{"formula": "MgZnS₂", "sg": "#33", "case": "temperature: 900, bands: hse06, carriers: holes, doping: 19", "xc": "AMSET without the carriers' screening of phonons (r2SCAN's bands fitted to HSE06's, with spin-orbit coupling)", "hole mobility at 900 K (AMSET) [cm²/(V s)]": 2, "μh (AMSET, 900 K, second-best axis) [cm²/(V s)]": 2, "Fröhlich scattering fraction for holes in the impurity-free crystal at 900 K [%]": 93, "1/τ_POP (holes, pure crystal, 900 K) [per ps]": 472.6, "hole drift mobility μ computed using AMSET at a carrier density of 10¹⁹ cm⁻³ and 900 K [cm²/(V s)]": 2, "σ (p = 10¹⁹ cm⁻³, 900 K, AMSET) [S/cm]": 3}